Calculated properties

compound & symmetry & measured & functional & result \\
\hline
SnCr₂MgSe₆ & R3, no. 146 & - & r2SCAN & dE_g/dP 16.8 meV/GPa; theoretical band gap volume deformation potential -1.20 eV; theoretical logarithmic volume derivative of the minimum direct bandgap -0.92 eV; volume dependence of the magnetic moment, ∂ln m/∂ln V 0.59; B 71.5 GPa \\
Cd₂MgSe₂S & Cmc2₁, no. 36 & - & r2SCAN+rVV10 & dE_g/dP 54.6 meV/GPa; theoretical band gap volume deformation potential -3.04 eV; theoretical logarithmic volume derivative of the minimum direct bandgap -3.04 eV; B 55.7 GPa \\
ThB4O8 & C2/c & - & r2SCAN & dE_g/dP 27.8 meV/GPa; theoretical band gap volume deformation potential -4.62 eV; theoretical logarithmic volume derivative of the minimum direct bandgap -5.75 eV; B 166 GPa \\
MgKBO₃ & P2₁3, no. 198 & - & r2SCAN & dE_g/dP 83.3 meV/GPa; theoretical band gap volume deformation potential -5.18 eV; theoretical logarithmic volume derivative of the minimum direct bandgap -5.28 eV; B 62.1 GPa \\
CeHBr₂ & R3m, no. 160 & - & r2SCAN+rVV10 & dE_g/dP -9.3 meV/GPa; theoretical band gap volume deformation potential 0.21 eV; theoretical logarithmic volume derivative of the minimum direct bandgap 0.21 eV; volume dependence of the magnetic moment, ∂ln m/∂ln V 0.03; B 22.0 GPa \\
garnet-type Fe₂Ca₃Ge₃O₁₂ & - & - & r2SCAN+U & dE_g/dP 7.9 meV/GPa; theoretical band gap volume deformation potential -1.11 eV; theoretical logarithmic volume derivative of the minimum direct bandgap -0.99 eV; volume dependence of the magnetic moment, ∂ln m/∂ln V 0.00; B 141 GPa \\
RhCaTeO₆ & P3̄1c, no. 163 & - & r2SCAN & dE_g/dP -12.3 meV/GPa; theoretical band gap volume deformation potential 1.23 eV; theoretical logarithmic volume derivative of the minimum direct bandgap 1.13 eV; volume dependence of the magnetic moment, ∂ln m/∂ln V 0.08; B 100 GPa \\
RePbO₄Cl & Pmn2₁, no. 31 & - & r2SCAN & dE_g/dP -48.4 meV/GPa; theoretical band gap volume deformation potential 1.11 eV; theoretical logarithmic volume derivative of the minimum direct bandgap 3.16 eV; B 22.9 GPa \\
Sr₅Ge₂Te₂ & Cmce, no. 64 & - & r2SCAN+rVV10 & dE_g/dP -12.9 meV/GPa; theoretical band gap volume deformation potential 0.50 eV; theoretical logarithmic volume derivative of the minimum direct bandgap 0.47 eV; B 38.4 GPa \\
Na₂HPO₃·5H₂O & Pmn2₁, no. 31 & - & r2SCAN+rVV10 & dE_g/dP 178 meV/GPa; theoretical band gap volume deformation potential -5.71 eV; theoretical logarithmic volume derivative of the minimum direct bandgap -5.50 eV; B 32.2 GPa \\
molybdenum tris(metaphosphate) (MoP₃O₉) & Cc, no. 9 & - & r2SCAN+U & dE_g/dP 31.7 meV/GPa; theoretical band gap volume deformation potential -1.57 eV; volume dependence of the magnetic moment, ∂ln m/∂ln V -0.01; B 49.5 GPa \\
Al₂Mg₅Ca₆Si₁₁O₃₆ & P1, no. 1 & - & r2SCAN & dE_g/dP 58.6 meV/GPa; theoretical band gap volume deformation potential -6.93 eV; B 118 GPa \\
BaCoF5 & P212121 & - & r2SCAN+U & dE_g/dP -21.0 meV/GPa; theoretical band gap volume deformation potential 0.83 eV; theoretical logarithmic volume derivative of the minimum direct bandgap 0.83 eV; volume dependence of the magnetic moment, ∂ln m/∂ln V 0.01; B 39.2 GPa \\
Ca2PbSi3O9 & P-1 & - & r2SCAN & dE_g/dP -2.4 meV/GPa; theoretical band gap volume deformation potential 0.17 eV; theoretical logarithmic volume derivative of the minimum direct bandgap -0.33 eV; B 70.3 GPa \\
magnesium orthotellurate (Mg₃TeO₆) & R3̄, no. 148 & - & r2SCAN & dE_g/dP 53.7 meV/GPa; theoretical band gap volume deformation potential -7.35 eV; theoretical logarithmic volume derivative of the minimum direct bandgap -7.76 eV; B 137 GPa \\
CaZn(TeO3)2 & C2/c & - & r2SCAN+rVV10 & dE_g/dP -202 meV/GPa; theoretical band gap volume deformation potential 4.91 eV; theoretical logarithmic volume derivative of the minimum direct bandgap 4.74 eV; B 24.3 GPa \\
Na₄Ga₃Ge₃O₁₂BH₄ & P4̄3n, no. 218 & - & r2SCAN & dE_g/dP 47.6 meV/GPa; theoretical band gap volume deformation potential -2.54 eV; theoretical logarithmic volume derivative of the minimum direct bandgap -2.54 eV; B 53.4 GPa \\
Cr₂Sr₂O₇ & C2/m, no. 12 & - & r2SCAN+U & dE_g/dP 4.1 meV/GPa; theoretical band gap volume deformation potential -0.26 eV; theoretical logarithmic volume derivative of the minimum direct bandgap -0.31 eV; volume dependence of the magnetic moment, ∂ln m/∂ln V 0.32; B 63.1 GPa \\
tellurite (tellurium(IV) oxide) & - & bulk modulus 51.3 GPa (orthorhombic) & r2SCAN+rVV10 & dE_g/dP -51.5 meV/GPa; theoretical band gap volume deformation potential 1.84 eV; theoretical logarithmic volume derivative of the minimum direct bandgap 1.84 eV; B 35.8 GPa \\